First-principles data

According to DFT-r2SCAN, stannite Cu2ZnGeS4 (I-42m) (+0.8% uniaxial strain along [001]) has a strain-induced change in total energy of 0.233 meV per atom and a uniaxial stress σ (positive in tension) of 0.508 GPa. According to mBEEF, the (110) surface of CrB-type YGe (Cmcm) (11.8 Å film) has a work function of 2.41 eV. At the r²SCAN+rVV10 level, Ba1 Hg1 K1 O6 Sb1 (F-43m) shows an atomic volume of 14.1 Å^3/atom. At the HSE06 with spin–orbit coupling level, n-type carriers in Al2 Ca4 Mg1 O14 Si3 (P1) shows a S (300 K, doping 1e+18 cm⁻³) of -395 μV K⁻¹, a S (300 K, doping 1e+19 cm⁻³) of -206 μV K⁻¹ and a S (300 K, doping 1e+20 cm⁻³) of -65 μV K⁻¹.